compound & space group & functional & magnetization M [μB/atom] \\
\hline
Fe$_3$Pt$_{12}$Al & P4/mmm & DFT (r2SCAN) & 0.0 \\
Zr$_2$GaSi$_3$ & Amm2 & DFT (r2SCAN) & 0.0 \\